When MgSe5Si2 (space group P1) is calculated with r2SCAN+rVV10, the cell volume (Z = 8) is 1632 Å³.

When WCu (space group P-3) is calculated with r2SCAN, the cell volume (80 atoms) is 1106 Å³ and the volume per atom is 13.83 Å³.

When Al4NbNi3Ru2 (space group P4mm) is calculated with PBEsol, the cell volume (10 atoms) is 128.8 Å³ and the volume per atom is 12.88 Å³.

We ran r2SCAN on F6RuY (space group C2/m) and found that its cell volume (16 atoms) is 267.0 Å³.

We ran EAM (force field) on CuPt2Ti (space group I4/mmm) and found that its cell volume is 115.1 Å³ and its number of formula units Z is 2.

We ran r2SCAN on Cd3MgTe6Zn2 (space group Cm) and found that its cell volume (24 atoms) is 784.3 Å³ and its volume per atom is 32.68 Å³.

When B4La (space group P4/mbm) is calculated with r2SCAN, the cell volume (Z = 4) is 224.6 Å³.

We ran r2SCAN on A15 Mo3Si and found that its cell volume is 116.6 Å³ and its number of atoms in the cell is 8.